Lu2HfN3 (P-3m1)
functional: r2SCAN meta-GGA
heat of formation: -2.1 eV/atom

Zn2Sn2Sb3As (C2), electrons
functional: r2SCAN+SOC
remark: The undoped crystal's own electrons and holes change the coefficient by 10 μV/K or more up to 10¹⁸ per cm³ at 300 K, up to 10¹⁹ at 600 K and up to 10¹⁹ at 900 K, and the second set's often at heavier doping and lower temperature too. Those values hang on the gap, and on giving electrons and holes the same relaxation time. r2SCAN usually makes a gap too narrow. HSE06 gives these bands a gap of 0.35 eV
absolute Seebeck coefficient S(T = 600 K) at doping level N = 1e+20 cm⁻³: -99 uV/K